Formula & Space group & Case & Method & Remark & Result \\
\hline
SnPb$_{2}$MgSe$_{2}$S$_{2}$ & Cm, #8 & periodic 1/1 multilayer & HSE06 & - & mass density 6.409 g/cc; mean nearest-neighbour (NN) spacing 2.785 Å; unit-cell parameter a 13.79 Å; unit-cell parameter b 4.122 Å; c-axis lattice parameter 7.229 Å; angle between the a and c axes of the conventional cell 100.5 degrees \\
Cs$_{2}$ThP$_{2}$O$_{8}$ & I4$_{1}$/amd, #141 & - & r2SCAN & - & shortest P–O distance 1.54 Å; shortest Th–O distance 2.39 Å; shortest Cs–O distance 3.00 Å \\
H$_{8}$TiN$_{2}$F$_{6}$ & P-3m1, #164 & - & DD-r2SCANH & - & calculated band gap 10.35 eV \\
Au$_{3}$Ba$_{4}$Si$_{20}$ & Pm-3n, #223 & - & r2SCAN & - & pressure coefficient of the highest-frequency mode 7.6 cm-1/GPa; −∂ln ν/∂ln V for the topmost phonon mode 1.50; minimum Grüneisen coefficient of vibrational modes with wavenumbers of at least 50 cm-1 -0.16; B$_{0}$ 85 GPa \\
PuGeF$_{6}$ & Fm-3m, #225 & - & r2SCAN & - & electron effective mass for density of states calculations 18 m_e; conduction-band effective DOS at 300 K 2e+21 cm^-3; energy distance to the next-lowest conduction band with the same spin orientation 0.46 eV; m$_{h}$ 1.8 m_e; effective hole mass for density of states calculations 1.7 m_e; VB effective density of states at 300 K 5.3e+19 cm^-3 \\
Ra3Mg2As4 & C2/m & - & r2SCAN+rVV10 & - & absorptance averaged over the solar spectrum in the opaque limit 70 %; visible transmittance T$_{vis}$ at a film thickness of 10 nm 52 %; spectral extent of optical hyperbolicity 0.00 eV; ⟨ε$_{2}$^inter⟩ (800–2500 nm) 0.97 \\
Fe$_{5}$Hf & F-43m, #216 & at a pressure of 5 GPa & PET-OMat-S (machine-learned potential) & - & frequency of the lowest Γ-point optical mode (negative values denote imaginary frequencies) 158.4 1/cm \\
Nd$_{2}$O$_{2}$CN$_{2}$ & P-3m1, #164 & hole-type charge carriers & r2SCAN+SOC & - & S (900 K, doping 1e+18 cm⁻³) 858 uV/K; S (900 K, doping 1e+19 cm⁻³) 660 uV/K; S (900 K, doping 1e+20 cm⁻³) 461 uV/K; S (900 K, doping 1e+21 cm⁻³) 264 uV/K \\
ZnH$_{4}$C$_{4}$O$_{4}$ & C2/c, #15 & conduction electrons & r2SCAN+SOC & - & S (900 K, doping 1e+18 cm⁻³) -830 uV/K; S (900 K, doping 1e+19 cm⁻³) -631 uV/K; S (900 K, doping 1e+20 cm⁻³) -433 uV/K; S (900 K, doping 1e+21 cm⁻³) -234 uV/K \\
Sn$_{5}$Co$_{2}$ & C2/c, #15 & - & r2SCAN & - & wavelength at the reflectance minimum 680 nm; reflectivity at the dip wavelength 56 % \\
U$_{2}$SrCs$_{2}$S$_{7}$ & I4/mmm, #139 & - & r2SCAN+rVV10 & - & magnetic moment per atom 0.00 μB per atom \\
MgCdSi2P4 & I-4 & O on P's site & HSE06 & - & E(+/0) - E$_{VBM}$ 1.38 eV; E$_{CBM}$ - E(+/0) 0.73 eV; E(0/-) - E$_{VBM}$ 1.53 eV; E$_{CBM}$ - E(0/-) 0.58 eV \\
Au$_{2}$IrY$_{5}$ & Pbam, #55 & - & r2SCAN & - & yttrium 4d density of states at the Fermi energy per eV per yttrium atom 0.91; iridium 5d density of states at the Fermi energy per eV per iridium atom 0.11; gold 5d density of states at the Fermi energy per eV per gold atom 0.067 \\
CrLiAs$_{2}$O$_{7}$ & C2, #5 & - & r2SCAN+U & - & separation of the two highest valence bands in the VBM spin channel 0.02 eV \\
AgPtF5 & C2/c & holes & HSE06+SOC & The holes are so heavy that they may hop rather than move in bands, which the calculation assumes & S (900 K, doping 1e+18 cm⁻³) 816 uV/K; S (900 K, doping 1e+19 cm⁻³) 626 uV/K; S (900 K, doping 1e+20 cm⁻³) 428 uV/K; S (900 K, doping 1e+21 cm⁻³) 228 uV/K \\
orthorhombic Bi$_{2}$SiO$_{5}$ & Cmc2$_{1}$, #36 & (1 1 0) surface, Bi-terminated, with O beneath & r2SCAN & - & energy of the lowest unoccupied surface state below the CBM 0.20 eV; tensile surface stress τ averaged over in-plane directions -0.8 N/m \\
Ni$_{7}$Fe$_{5}$ & C2/m, #12 & - & r2SCAN & - & average QTAIM charge of Fe 0.33 e; average QTAIM charge of Ni -0.24 e \\
MgSi2B12 & Pnma & Si vacancy, site 4c at 0.08 0.25 0.87, in the growth that favours it most & r2SCAN with HSE06 band edges & - & formation energy with the Fermi level at midgap 3.78 eV \\
painite (CaAl$_{9}$ZrO$_{18}$B) & - & temp. 600 K & r2SCAN & - & median mean free path of heat carriers 9.8 nm; median speed of heat-carrying phonons 4.5 km s⁻¹; median lifetime of the phonons responsible for heat conduction 2.3 ps \\
Cu2MgSiTe4 & I-42m & - & HSE06+SOC & - & intrinsic Seebeck coefficient at 900 K 10 uV/K \\
BaTi6O12 & P-1 & - & r2SCAN+U & - & electric field gradient (EFG) V$_{zz}$ at barium nuclei 14.5 ×10²¹ V/m²; asymmetry parameter of the electric field gradient at Ba 0.04; size of the Ba NMR quadrupolar coupling C$_{Q}$ 82.6 MHz; highest-frequency Ba NQR line 41.3 MHz \\
AlFe$_{8}$NbTa$_{2}$ & P3m1, #156 & - & r2SCAN & - & DOS(E$_{F}$) (with SOC) 0.67 per eV per atom; cohesive energy including spin-orbit coupling 5.24 eV/atom \\
Ru$_{2}$SrGe$_{3}$ & Cmcm, #63 & - & r2SCAN & - & electric field gradient (EFG) V$_{zz}$ at strontium nuclei 4.35 ×10²¹ V/m²; asymmetry parameter of the electric field gradient at Sr 0.59; size of the Sr NMR quadrupolar coupling C$_{Q}$ 32.1 MHz; highest-frequency Sr NQR line 5.20 MHz; electric field gradient (EFG) V$_{zz}$ at ruthenium nuclei -5.00 ×10²¹ V/m²; asymmetry parameter of the electric field gradient at Ru 0.75 \\
Ag$_{3}$SbSe$_{2}$S$_{2}$ & C2, #5 & conduction electrons & HSE06+SOC & - & maximum power factor divided by relaxation time at 300 K 1.8 ×10¹⁰ W/(m K² s); maximum power factor divided by relaxation time at 600 K 6.2 ×10¹⁰ W/(m K² s); maximum power factor divided by relaxation time at 900 K 14 ×10¹⁰ W/(m K² s) \\